With rVV10, we obtain for SrBi2S4 (strontium bismuth sulfide) [#166] a unit cell volume (hexagonal axes) of 570.2 Å³, a number of atoms in the cell of 21 and a volume per atom of 27.15 Å³.